compound & symmetry & functional & bulk modulus [GPa] \\
\hline
AsGeInS & R3m & r2SCAN & 24 \\
titanium orthosilicate & Cmmm & LDA & 276 \\